When C14H12O4S8 in P-1 is calculated with r²SCAN+rVV10, the volume per atom is 11.9 Å^3/atom.
When Cu3CrSe4 in P-43m is calculated with DFT (r2SCAN), the volume per atom is 21.9 Å^3/atom.
When RhPtSi2 in P21/m is calculated with DFT (r2SCAN), the volume per atom is 14.4 Å^3/atom.
We ran hybrid DFT (HSE06) on NiCr2SnO6 in R3 and found that its volume per atom is 10.3 Å^3/atom.